First-principles data

Q: What does DFT (r2SCAN) give for hexagonal SnPt2Y [P63/mmc]?
A: The n(Y 4d) per atom summed over filled states is 2.0, the occupied Y 4d band center relative to the Fermi level is -2.84 eV, the n(Pt 5d) per atom summed over filled states is 9.0, the occupied Pt 5d band center relative to the Fermi level is -3.37 eV, the n(Sn 5s) per atom summed over filled states is 1.4 and the occupied Sn 5s band center relative to the Fermi level is -8.19 eV.

Task: estimate the DFT (r2SCAN) result for Sr2Pd4InAs3 [P-4m2].
Answer: n(Pd 4d) per atom summed over filled states 9.4, occupied Pd 4d band center relative to the Fermi level -3.24 eV, n(In 5s) per atom summed over filled states 1.3, occupied In 5s band center relative to the Fermi level -5.71 eV, n(In 5p) per atom summed over filled states 2.1 and n(As 4s) per atom summed over filled states 1.7

Task: estimate the DFT (r2SCAN) result for monoclinic CdBaRb2F6 [P21/c].
Answer: n(F 2p) per atom summed over filled states 5.8 and VBM-referenced center of mass of the occupied F 2p partial DOS -1.27 eV

Task: estimate the DFT (r2SCAN) result for tetragonal IrNi2Ta2 [P4/mbm].
Answer: n(Ta 5d) per atom summed over filled states 4.1, occupied Ta 5d band center relative to the Fermi level -3.32 eV, n(Ni 3d) per atom summed over filled states 8.7, occupied Ni 3d band center relative to the Fermi level -2.96 eV, n(Ir 5d) per atom summed over filled states 7.9 and occupied Ir 5d band center relative to the Fermi level -3.40 eV

Q: What does DFT (r2SCAN) give for tetragonal FeMnLaC2 [I-4m2]?
A: The n(La 5d) per atom summed over filled states is 2.0, the n(La 4f) per atom summed over filled states is 0.2, the occupied La 4f band center relative to the Fermi level is -2.09 eV, the n(Mn 3d) per atom summed over filled states is 5.7, the occupied Mn 3d band center relative to the Fermi level is -3.11 eV and the n(Fe 3d) per atom summed over filled states is 6.7.

Task: estimate the r2SCAN+rVV10 result for Ag2MnAlSe4 [I-4].
Answer: n(Ag 4d) per atom summed over filled states 9.8, occupied Ag 4d band center relative to the Fermi level -3.51 eV, n(Mn 3d) per atom summed over filled states 5.3, occupied Mn 3d band center relative to the Fermi level -2.94 eV, n(Al 3p) per atom summed over filled states 1.7 and n(Se 4p) per atom summed over filled states 4.8

Task: estimate the DFT (r2SCAN) result for tetragonal TiTmGe [P4/nmm].
Answer: n(Tm 5d) per atom summed over filled states 2.1, occupied Tm 5d band center relative to the Fermi level -2.07 eV, n(Ti 3d) per atom summed over filled states 2.9, occupied Ti 3d band center relative to the Fermi level -1.41 eV, n(Ge 4s) per atom summed over filled states 1.3 and occupied Ge 4s band center relative to the Fermi level -8.76 eV

Task: estimate the DFT (r2SCAN) result for trigonal Mg7Sc2 [P-31m].
Answer: n(Sc 3d) per atom summed over filled states 2.1 and occupied Sc 3d band center relative to the Fermi level -0.93 eV

Task: estimate the DFT (r2SCAN) result for hexagonal Ru6Nb7B8 [P6/m].
Answer: n(Nb 4d) per atom summed over filled states 4.1, occupied Nb 4d band center relative to the Fermi level -3.60 eV, n(Ru 4d) per atom summed over filled states 7.2, occupied Ru 4d band center relative to the Fermi level -3.32 eV, n(B 2p) per atom summed over filled states 2.5 and occupied B 2p band center relative to the Fermi level -4.83 eV

Task: estimate the DFT (r2SCAN) result for orthorhombic Nb2HfGe [Cmcm].
Answer: n(Ge 4p) per atom summed over filled states 3.0 and occupied Ge 4p band center relative to the Fermi level -3.23 eV

Task: estimate the DFT (r2SCAN) result for cubic ZnRuMnNb [F-43m].
Answer: n(Zn 3d) per atom summed over filled states 9.9 and occupied Zn 3d band center relative to the Fermi level -7.24 eV

Q: What does DFT (r2SCAN) give for La3RuSn [Pm]?
A: The n(Sn 5s) per atom summed over filled states is 1.4, the occupied Sn 5s band center relative to the Fermi level is -7.05 eV, the n(Sn 5p) per atom summed over filled states is 3.0 and the occupied Sn 5p band center relative to the Fermi level is -1.66 eV.

Q: What does DFT (r2SCAN) give for tetragonal Ga8InFr3 [I-4m2]?
A: The n(In 5s) per atom summed over filled states is 1.1, the VBM-referenced center of mass of the occupied In 5s partial DOS is -5.64 eV, the n(In 5p) per atom summed over filled states is 2.2, the VBM-referenced center of mass of the occupied In 5p partial DOS is -2.49 eV, the n(Ga 4s) per atom summed over filled states is 1.1 and the VBM-referenced center of mass of the occupied Ga 4s partial DOS is -5.91 eV.

Q: What does DFT (r2SCAN) give for cubic InSc3O [Pm-3m]?
A: The n(O 2p) per atom summed over filled states is 4.9 and the occupied O 2p band center relative to the Fermi level is -7.09 eV.

Q: What does r2SCAN+rVV10 give for triclinic C8H9N3O2S2 [P-1]?
A: The n(N 2p) per atom summed over filled states is 3.3, the VBM-referenced center of mass of the occupied N 2p partial DOS is -3.98 eV, the n(S 3p) per atom summed over filled states is 2.6 and the VBM-referenced center of mass of the occupied S 3p partial DOS is -3.70 eV.

Q: What does DFT (r2SCAN) give for tetragonal Pt4PdBa2Sb3 [P-4m2]?
A: The n(Ba 5p) per atom summed over filled states is 6.0, the occupied Ba 5p band center relative to the Fermi level is -13.27 eV, the n(Pd 4d) per atom summed over filled states is 9.5, the occupied Pd 4d band center relative to the Fermi level is -2.13 eV, the n(Pt 5d) per atom summed over filled states is 9.2 and the occupied Pt 5d band center relative to the Fermi level is -3.18 eV.

Q: What does DFT (r2SCAN) give for orthorhombic Ru5WV6 [Cmmm]?
A: The n(V 3d) per atom summed over filled states is 3.8, the occupied V 3d band center relative to the Fermi level is -2.66 eV, the n(W 5d) per atom summed over filled states is 5.1, the occupied W 5d band center relative to the Fermi level is -2.85 eV, the n(Ru 4d) per atom summed over filled states is 7.3 and the occupied Ru 4d band center relative to the Fermi level is -3.53 eV.

Task: estimate the r2SCAN+U+rVV10 result for Na2VCl5 [C2/m].
Answer: n(V 3d) per atom summed over filled states 3.3, VBM-referenced center of mass of the occupied V 3d partial DOS -1.85 eV, n(Cl 3p) per atom summed over filled states 5.6 and VBM-referenced center of mass of the occupied Cl 3p partial DOS -2.11 eV

Task: estimate the DFT (r2SCAN) result for orthorhombic La7Te [Cmcm].
Answer: n(La 5d) per atom summed over filled states 2.2, occupied La 5d band center relative to the Fermi level -0.96 eV, n(La 4f) per atom summed over filled states 0.1, occupied La 4f band center relative to the Fermi level -0.74 eV, n(Te 5s) per atom summed over filled states 1.6 and occupied Te 5s band center relative to the Fermi level -12.11 eV

Q: What does r2SCAN+rVV10 give for Rb2UOS3 [Immm]?
A: The n(Rb 4p) per atom summed over filled states is 6.0, the VBM-referenced center of mass of the occupied Rb 4p partial DOS is -9.83 eV, the n(U 6d) per atom summed over filled states is 2.5, the VBM-referenced center of mass of the occupied U 6d partial DOS is -4.15 eV, the n(U 5f) per atom summed over filled states is 2.7 and the VBM-referenced center of mass of the occupied U 5f partial DOS is -1.71 eV.

Q: What does DFT (r2SCAN) give for monoclinic AuTl3K4O8 [C2/m]?
A: The n(K 3p) per atom summed over filled states is 5.9, the VBM-referenced center of mass of the occupied K 3p partial DOS is -12.60 eV, the n(Tl 6s) per atom summed over filled states is 0.9, the VBM-referenced center of mass of the occupied Tl 6s partial DOS is -5.07 eV, the n(Tl 6p) per atom summed over filled states is 0.7 and the VBM-referenced center of mass of the occupied Tl 6p partial DOS is -2.67 eV.

Task: estimate the DFT (r2SCAN) result for tetragonal Pd2CaSi2 [I4/mmm].
Answer: n(Pd 4d) per atom summed over filled states 9.3, occupied Pd 4d band center relative to the Fermi level -3.95 eV, n(Si 3p) per atom summed over filled states 3.1 and occupied Si 3p band center relative to the Fermi level -3.47 eV

Q: What does DFT (r2SCAN) give for monoclinic CuNbP2O8 [P21/m]?
A: The n(O 2p) per atom summed over filled states is 4.9 and the VBM-referenced center of mass of the occupied O 2p partial DOS is -6.13 eV.

Q: What does DFT (r2SCAN) give for Y2CrPt3Ge4 [P-4m2]?
A: The n(Y 4d) per atom summed over filled states is 2.0, the occupied Y 4d band center relative to the Fermi level is -2.76 eV, the n(Cr 3d) per atom summed over filled states is 5.0, the occupied Cr 3d band center relative to the Fermi level is -2.16 eV, the n(Pt 5d) per atom summed over filled states is 8.9 and the occupied Pt 5d band center relative to the Fermi level is -4.16 eV.